Calculated properties

| compound | space group | method | E_form [eV/atom] |
|---|---|---|---|
| Y2FeSnO7 | Imma | r2SCAN+U | -2.74 |